| Compound | Space group | Method | Result |
|---|---|---|---|
| Ba$_{3}$Hf$_{2}$O$_{7}$ | No. 139 | HSE06 hybrid DFT | cell volume 379.0 Å³; number of formula units Z 2; volume per atom 15.79 Å³ |
| TiNbC$_{2}$ | No. 166 | DFT (PBEsol) | cell volume (hexagonal axes, 12 atoms) 125.6 Å³ |